Co1 La1 Si3 (No. 107); PET-OMat-S (machine-learned potential); unit cell volume: 168.7 Å³; number of formula units Z: 2
GaTi15O32 (P-4m2); PBEsol; volume of the conventional unit cell (Z = 1): 543.4 Å³
Ag2 Cl4 Zn1 (No. 42); PBEsol; unit cell volume: 737.1 Å³; number of atoms in the cell: 28; volume per atom: 26.33 Å³
Bi2SeS2 (Pnma); r²SCAN+rVV10; volume of the conventional unit cell (Z = 4): 522.8 Å³
Rb2PdF6 (Fm-3m); r2SCAN; cell volume V (Z = 4): 617.5 Å³; volume per atom: 17.15 Å³
Ga1 Mo1 Ta1 (No. 107); PBEsol; conventional cell volume: 95.36 Å³; number of atoms in the cell: 6
Pd3 Pt3 Sc2 (No. 47); r2SCAN; cell volume V: 125.8 Å³; number of atoms in the cell: 8
Al2 P2 Sr1 (No. 194); r2SCAN; cell volume (10 atoms): 228.1 Å³; volume per atom: 22.81 Å³
In1 Nd2 Te1 (No. 63); r²SCAN+rVV10; conventional cell volume (16 atoms): 496.6 Å³; volume per atom: 31.04 Å³
KZnCrO4F (P-1); r2SCAN; unit cell volume: 213.4 Å³; number of formula units Z: 2
cubic ZnTe; r²SCAN+rVV10; volume of the conventional unit cell (8 atoms): 225.7 Å³; volume per atom: 28.21 Å³
Ba6 Bi1 Ge2 (No. 71); r2SCAN; cell volume (Z = 4): 1526 Å³